DFT results

With r2SCAN, we obtain for RbSb(SO4)F2 (space group Pna2_1) an elastic constant (C11) of 40.0 GPa, an elastic constant (C12) of 24.0 GPa, an elastic constant (C13) of 15.7 GPa, an elastic constant (C22) of 76.8 GPa, an elastic constant (C23) of 33.3 GPa and an elastic constant (C33) of 29.5 GPa.
With r2SCAN, we obtain for BiPd3O6 (space group Cmmm) an elastic constant (C44) of 44.4 GPa, an elastic constant (C55) of 47.5 GPa and an elastic constant (C66) of 84.2 GPa.
Calculations on RbCO2N4 (space group C2/c) with r2SCAN yield an elastic constant (C46) of 3.1 GPa.
Calculations on Sc6AsSe3S2 (space group C2/m) with r2SCAN yield an elastic constant (C44) of 72.3 GPa, an elastic constant (C55) of 72.4 GPa, an elastic constant (C66) of 53.7 GPa, an elastic constant (C15) of -25.2 GPa, an elastic constant (C25) of 24.9 GPa and an elastic constant (C35) of -0.2 GPa.
With r2SCAN, we obtain for ordered Hf0.5Ti0.5C (space group P4/mmm) an elastic constant (C11) of 500 GPa, an elastic constant (C12) of 127 GPa, an elastic constant (C13) of 112 GPa, an elastic constant (C33) of 526 GPa, an elastic constant (C44) of 183 GPa and an elastic constant (C66) of 195 GPa.
With r2SCAN, we obtain for LaNi2Al (space group Pmmn) an elastic constant (C44) of 3.5 GPa, an elastic constant (C55) of 27.2 GPa and an elastic constant (C66) of 42.7 GPa.
With r2SCAN, we obtain for La4RuGe (space group C2/c) an elastic constant (C46) of 1.4 GPa.
With r2SCAN+rVV10, we obtain for Ba6PdP2 (space group C2/m) an elastic constant (C44) of 5.8 GPa, an elastic constant (C55) of 9.1 GPa, an elastic constant (C66) of 7.4 GPa, an elastic constant (C15) of 2.4 GPa, an elastic constant (C25) of 2.8 GPa and an elastic constant (C35) of 4.4 GPa.
Calculations on C6H6N2OS2 (space group P21) with r2SCAN+rVV10 yield an elastic constant (C11) of 26.0 GPa, an elastic constant (C12) of 10.9 GPa, an elastic constant (C13) of 8.5 GPa, an elastic constant (C22) of 15.3 GPa, an elastic constant (C23) of 10.8 GPa and an elastic constant (C33) of 20.4 GPa.
With r2SCAN, we obtain for V2Ni2Ga (space group Cmmm) an elastic constant (C11) of 316 GPa, an elastic constant (C12) of 135 GPa, an elastic constant (C13) of 88.1 GPa, an elastic constant (C22) of 344 GPa, an elastic constant (C23) of 54.7 GPa and an elastic constant (C33) of 297 GPa.
With r2SCAN, we obtain for CeCu2In (space group Fm-3m) an elastic constant (C11) of 137 GPa, an elastic constant (C12) of 50.7 GPa and an elastic constant (C44) of 34.5 GPa.
With r2SCAN, we obtain for MoZn3 (space group Pm-3m) an elastic constant (C11) of 248 GPa, an elastic constant (C12) of 107 GPa and an elastic constant (C44) of 104 GPa.
Calculations on acetic acid (C2H4O2) (space group Pna2_1) with r2SCAN+rVV10 yield an elastic constant (C44) of 6.1 GPa, an elastic constant (C55) of 9.4 GPa and an elastic constant (C66) of 6.3 GPa.
Calculations on Au2(Se2O5)(SeO3)2 (space group C2/c) with r2SCAN yield an elastic constant (C11) of 110 GPa, an elastic constant (C12) of 34.1 GPa, an elastic constant (C13) of 2.6 GPa, an elastic constant (C22) of 40.3 GPa, an elastic constant (C23) of 11.0 GPa and an elastic constant (C33) of 34.3 GPa.
With r2SCAN, we obtain for CaMg4Ir (space group Pmma) an elastic constant (C44) of 31.5 GPa, an elastic constant (C55) of 25.6 GPa and an elastic constant (C66) of 34.5 GPa.
Calculations on Cs2MoO2S2 (space group P2_1/c) with r2SCAN+rVV10 yield an elastic constant (C11) of 38.1 GPa, an elastic constant (C12) of 9.8 GPa, an elastic constant (C13) of 9.8 GPa, an elastic constant (C22) of 37.7 GPa, an elastic constant (C23) of 11.0 GPa and an elastic constant (C33) of 29.1 GPa.